Computed values

With DFT-r2SCAN, we obtain for the (10-10) surface of Cr4GaAlC2 [P-6m2] a surface energy per unit area of 1.86 J m-2.
With r²SCAN shifted to the HSE06 gap, we obtain for Cs4CaHg3F12 [Im-3m] a static index of refraction (electronic only) of 1.63, a high-frequency dielectric constant of 2.65, a real part of the complex refractive index at 589 nm of 1.65, a constringence of 39, a direct-transition absorption onset at α = 1 × 10⁴ cm⁻¹ of 4.84 eV and a calculated absorption onset energy minus bandgap of 1.63 eV.